First-principles data

Ag4Ge2S4TeSe [Cm] (+1% biaxial strain in the (001) plane) was studied in PBEsol, where its energy difference ΔE with respect to the unstrained lattice equals 1.054 meV per atom and its mean in-plane stress (negative in compression) equals 0.824 GPa.
monoclinic ordered GaAs0.2Sb0.8 [Cm] was studied in SOGGA, where its V/N equals 27.0 Å³/atom.
orthorhombic Ru4NiPdAl4 [Amm2] was studied in r2SCAN (remark: doubtful: the cell and its end members may not have kept one structure), where its ΔH_mix relative to Ru2NiAl2 (I4mm) and Ru2PdAl2 (I4mm) equals 20.98 meV per atom.
tetragonal Mg2CuSi2 [P4/mbm] was studied in r2SCAN, where its formation enthalpy equals -0.03 eV/atom.
tetragonal Rb2ZrBr5I [I4mm] was studied in r2SCAN (remark: doubtful), where its conduction-band effective mass equals 1.56 m0.
tetragonal TiMoZn6 [P4/mmm] was studied in r2SCAN, where its Fermi-level density of states equals 0.36 per eV per atom.
cubic Rb2UBr6 [Fm-3m] (under biaxial strain of +4.5% in the (001) plane) was studied in r2SCAN, where its net magnetic moment μ equals 0.22 μ_B/atom.
amorphous In0.69W0.2Ga0.11Ox was studied in r2SCAN with HSE06's shift (remark: a learned potential made the glass), where its calculated optical band gap (Tauc) equals 3.41 eV and its refractive index at 633 nm equals 2.082.
An O monovacancy in monoclinic Ba2WO3F4 [Cc] (4a site at (0.06, 0.41, 0.18)) was studied in r2SCAN with HSE06 band edges (remark: further charges may be stable), where its unpaired electron count at charge +2 equals 0.00 and its unpaired electron count at charge +1 equals 1.
Within r2SCAN, La2Ir3PdGe4 [P-4m2] is found to have a stiffness matrix element C11 of 209 GPa, a stiffness matrix element C12 of 95.9 GPa, a stiffness matrix element C13 of 132 GPa, a stiffness matrix element C33 of 209 GPa, a stiffness matrix element C44 of 60.3 GPa and a stiffness matrix element C66 of 9.1 GPa.
monoclinic SrCdAlF7 [C2/m] was studied in r2SCAN, where its net magnetic moment μ equals 0.00 μ_B/atom.
Within r2SCAN, β-Zn2P2O7 is found to have a calculated smallest direct gap of 5.13 eV.
Within r2SCAN, orthorhombic Hf2Cu2Sn [Cmmm] is found to have a Bader volume averaged over Hf sites of 15.5 Å3, a Bader volume averaged over Cu sites of 15.8 Å3 and a Bader volume averaged over Sn sites of 25.1 Å3.
Within r2SCAN+U, monoclinic Na2AgNiO4 [P2/m] is found to have a net magnetic moment μ of 0.12 μ_B/atom.
rhombohedral Ca3Ni2Pd6Pt [R-3m] was studied in r2SCAN, where its Ni spin moment magnitude (with SOC) equals 0.74 Bohr magnetons.
hexagonal Sr3(BO3)P [P6_3/mmc] was studied in HSE06, where its calculated band gap equals 2.91 eV.
Within r2SCAN, a neutral Pd interstitial in Y3Pd2 [R-3] (30-atom cell) is found to have a maximum atomic displacement in the host lattice of 0.162 Å.
monoclinic Tb6Br7 [C2/m] was studied in r2SCAN+rVV10, where its shear modulus μ equals 19.1 GPa, its Young's modulus (Y) equals 47.7 GPa, its Poisson's ratio equals 0.25, its density equals 6.55 g/cm^3, its K equals 31.0 GPa and its universal elastic anisotropy index equals 0.24.
Within PBEsol, monoclinic NaAlSe2 [C2/c] (under biaxial strain of -0.8% in the (001) plane) is found to have an energy difference ΔE with respect to the unstrained lattice of 0.506 meV per atom and a mean in-plane stress (negative in compression) of -0.294 GPa.
Sr7SnN6 [Pbcn] was studied in r2SCAN, where its V/N equals 19.7 Å³/atom.
Within r2SCAN+rVV10, Ag2PS5 [Cm] is found to have an average Bader charge of Ag of 0.51 e, an average Bader charge of P of 1.53 e and an average Bader charge of S of -0.51 e.
BaSrNbWO6 [F-43m] was studied in r2SCAN+U, where its E_hull equals 55 meV per atom and its density equals 7.32 g/cm^3.
monoclinic K2SnCl4F2 [C2/m] was studied in r2SCAN+rVV10, where its principal component of the electric field gradient at the fluorine site equals 11.5 ×10²¹ V/m² and its η of the EFG at F equals 0.06.
Within r2SCAN, LiSbTeO6 [P-31c] is found to have a Pugh's ratio B/G of 2.18, a speed of sound (longitudinal) of 4.71 km s⁻¹, a speed of sound (transverse waves) of 2.51 km s⁻¹, an average speed of sound of 2.80 km s⁻¹, a ΘD of 362 K and a minimal lattice thermal conductivity (k_min) of 1.0 W/(m·K).